[r2SCAN, at 300 K with vibrations] ordered Hf0.375Zr0.625N [P-3m1]: r2SCAN volume at room temperature including vibrational effects = 12.03 Å³ per atom